AMSET without the carriers' screening of phonons (r2SCAN's bands fitted to HSE06's, with spin-orbit coupling) gives LiGaTeS (space group Pna2$_1$, No. 33) (temperature: 600, bands: hse06, carriers: electrons, doping: 19) an AMSET thermopower at n = 10¹⁹ cm⁻³ and T = 600 K of -502 μV/K, an AMSET power factor at 600 K and optimal electron doping of 9.7 μW/(cm K²), a maximum n-type power factor along the best axis at 600 K (AMSET) of 14.4 μW/(cm K²), an AMSET peak σS² along the most favourable axis divided by σS² along the least favourable axis at equal n-type doping and 600 K of 2.0 and a maximum figure of merit zT under electron doping at 600 K using an assumed lattice thermal conductivity of 0.46.